Calculated properties

Calculations on monoclinic ZrO$_{2}$ in P2$_{1}$/c with PBEsol yield a lowest optical phonon at the zone centre (negative if imaginary) of 107.2 cm⁻¹, a mean lattice thermal conductivity at 300 K of 10.55 W/(m K) and a mean lattice thermal conductivity at 300 K with a single isotope of each element of 10.66 W/(m K). In the lab, it shows a thermal conductivity of 7.1 W/(m K) (monoclinic, ceramic, 298 K, undoped).
Calculations on orthorhombic HgSnS in Pmn2$_{1}$ with PBEsol yield a lowest optical phonon at the zone centre (negative if imaginary) of 14.07 cm⁻¹.